Calculated properties

## B$_4$NbTi$_3$ (space group No. 38)
r2SCAN meta-GGA results
unit-cell volume (Z = 2): 172.6 Å³

## GdLiSSe (space group No. 160)
r2SCAN meta-GGA results
unit-cell volume (hexagonal axes, Z = 3): 267.6 Å³

## Ba2ZrTiS6 (space group P-3m1)
PET-OMat-S (machine-learned potential) results
unit-cell volume (10 atoms): 249.4 Å³

## CuSiTh (space group No. 187)
r2SCAN meta-GGA results
unit-cell volume (Z = 1): 60.57 Å³

## CGeSn$_2$ (space group No. 115)
LAK results
unit-cell volume (4 atoms): 91.90 Å³

## ordered Mg$_{0.5}$Hg$_{0.5}$O (space group No. 166)
r2SCAN meta-GGA results
unit-cell volume (hexagonal axes, 12 atoms): 160.0 Å³
volume per atom: 13.33 Å³

## Mo$_5$TaW$_2$ (space group No. 139)
PET-OMat-S (machine-learned potential) results
unit-cell volume (Z = 2): 258.3 Å³

## MgNi$_4$O$_6$ (space group No. 63)
r2SCAN meta-GGA results
unit-cell volume: 400.0 Å³
number of atoms in the cell: 44

## CoPt$_2$Zr (space group No. 139)
DFT (PBEsol) results
unit-cell volume: 120.6 Å³
number of atoms in the cell: 8

## As$_6$Ga$_4$In$_3$Sb (space group No. 8)
GFN1-xTB (tight binding) results
unit-cell volume: 701.7 Å³
number of formula units Z: 2
volume per atom: 25.06 Å³

## Co$_2$La$_2$Pb (space group No. 166)
HSE06 hybrid DFT results
unit-cell volume (hexagonal axes, 15 atoms): 450.0 Å³
volume per atom: 30.00 Å³

## Pt2PdNi6 (space group P42/mnm)
r2SCAN meta-GGA results
unit-cell volume (18 atoms): 220.6 Å³
volume per atom: 12.26 Å³

## LaIr5 (space group P6/mmm)
CHGNet 0.3.0 (machine-learned potential) results
unit-cell volume: 109.0 Å³
number of atoms in the cell: 6
volume per atom: 18.16 Å³

## Cu$_6$DyNaO$_8$ (space group No. 200)
r²SCAN+U results
unit-cell volume: 169.8 Å³
number of formula units Z: 1
volume per atom: 10.61 Å³

## manganese distannide (space group No. 140)
MACE-MPA-0 (a learned potential that was trained on PBE), at its own relaxed structure and not DFT's results
unit-cell volume (Z = 4): 242.5 Å³

## KLaTe$_2$ (space group No. 166)
r²SCAN+rVV10 results
unit-cell volume (hexagonal axes, Z = 3): 460.4 Å³